Calculated properties

- FrAuGa in #64: r²SCAN mean Bader effective charge QB of Fr 0.72 e, mean Bader effective charge QB of Au -0.91 e, mean Bader effective charge QB of Ga 0.19 e
- Mg3Cd3Pt4Au2 in #139: HSE density of states within about 0.4 eV of the Fermi energy 0.234 states/eV per atom, highest phonon frequency at q = 0 for the cell used in the calculation 265.8 1/cm
- Mg2AuAl in #194, (0001) slab, Mg-terminated, with AuAl beneath: r²SCAN WF 2.51 eV
- Cs2Sb2OTe3 in #1: r²SCAN average volume per atom 41.3 Å3/atom
- Sr2BiNiO6 in #87: r2SCAN+U energy above the ground-state hull 57 meV per atom, density 6.94 g/cm³, ΔEf with SOC -1.891 eV per atom
- zinc-blende GaAs in #216, nearest-neighbor O_As–Sn_Ga pair: HSE E(0/2+) - E_VBM 0.21 eV, E_CBM - E(0/2+) 1.13 eV
- Ag2CdSnSe2S2 in Fmm2: r2SCAN and r2SCAN+rVV10 frequency of the highest polar LO mode 337 1/cm
- CaAg2In4 in #62: r²SCAN average atomic basin volume of calcium from Bader analysis 15.1 Å3, average atomic basin volume of silver from Bader analysis 23.6 Å3, average atomic basin volume of indium from Bader analysis 25.7 Å3
- C17H19ClN2O3 in C2: HSE calculated smallest valence-to-conduction band separation at the same k-point 3.92 eV, calculated fundamental gap including spin–orbit effects 3.84 eV
- AgNi2GaF8 in #65: HSE calculated Eg 3.33 eV
- Zr5CoPt2 in #55: r²SCAN ħω_p 2.63 eV, root-mean-square Fermi velocity 2.48 ×10⁵ m/s, figure of merit ρ0λ 19.1 ×10⁻¹⁶ Ω m², ωp,min 2.01 eV, maximum plasma frequency 3.26 eV, ρλ along the most favorable axis 13.4 ×10⁻¹⁶ Ω m²
- CdSb2 in #98: r2SCAN+rVV10 rigidity modulus 16 GPa, Young's modulus E 42 GPa